DFT results

YInTe2 [No. 160] by DFT (r2SCAN) → cell volume (hexagonal axes) 414.4 Å³, number of formula units Z 3
In8C4S2TeSe [No. 44] by DFT (r2SCAN) → conventional cell volume 577.1 Å³, number of formula units Z 2, volume per atom 18.04 Å³
U4As3N4 [No. 38] by DFT (r2SCAN) → volume of the unit cell 385.9 Å³, number of atoms in the cell 22
Ti2SSe2Te [No. 156] by rev-vdW-DF2 → unit-cell volume 137.9 Å³, number of formula units Z 1
Al2LuScO6 [No. 51] by DFT-PBE → unit-cell volume 198.9 Å³, number of atoms in the cell 20
Ti4Ru7As6 [Im-3m] by revTPSS → unit-cell volume (34 atoms) 498.8 Å³, volume per atom 14.67 Å³
PtHfS4 [No. 12] by BEEF-vdW → unit-cell volume (12 atoms) 273.9 Å³
Sc2Se3 [No. 70] by DFT-PBEsol → unit-cell volume 1856 Å³, number of atoms in the cell 80, volume per atom 23.20 Å³
rocksalt ZnO by DFT-PBE → cell volume V (8 atoms) 81.13 Å³
BAs [No. 160] by r2SCAN+rVV10 → volume of the conventional unit cell (hexagonal axes, Z = 9) 244.6 Å³
NbZrI5 [No. 2] by r2SCAN+rVV10 → unit cell volume (14 atoms) 471.5 Å³, volume per atom 33.68 Å³
rocksalt CaTe [No. 225] by vdW-DF3-opt2 → unit cell volume 253.1 Å³, number of atoms in the cell 8
TaNbSTe3 [No. 156] by rev-vdW-DF2 → unit cell volume 149.6 Å³, number of formula units Z 1
Cu17Y2 [No. 166] by DFT (r2SCAN) → cell volume (hexagonal axes) 764.4 Å³, number of atoms in the cell 57, volume per atom 13.41 Å³
Al2Ga2P3Sb [No. 160] by DFT (r2SCAN) → cell volume (hexagonal axes) 538.4 Å³, number of formula units Z 3
Pd6Y5 [No. 65] by DFT (r2SCAN) → volume of the unit cell (22 atoms) 482.2 Å³, volume per atom 21.92 Å³
Ti6InAlC2 [P4/mmm] by DFT-PBEsol → cell volume V 144.9 Å³, number of formula units Z 1
Al2Mg2Se5 [No. 164] by PET-MAD-S 1.6+D3(BJ) (machine-learned potential) → cell volume 205.7 Å³, number of formula units Z 1
SnInAu2Ba [No. 119] by r2SCAN+SOC → volume of the conventional unit cell 260.9 Å³, number of formula units Z 2
PbCa2Sb2 [No. 164] by DFT (r2SCAN) → cell volume V 166.6 Å³, number of atoms in the cell 5
ZnGeP2 [No. 112] by DFT (r2SCAN) → volume of the unit cell (Z = 4) 318.7 Å³, volume per atom 19.92 Å³
WScGdO6 [No. 163] by r2SCAN+U → unit cell volume (18 atoms) 234.7 Å³, volume per atom 13.04 Å³
cubic perovskite CdCsBr3 [No. 221] by r2SCAN+rVV10 → volume of the unit cell 165.9 Å³, number of atoms in the cell 5
Sr4IBr7 [Cm] by DFT-PBEsol → volume of the unit cell (24 atoms) 909.8 Å³, volume per atom 37.91 Å³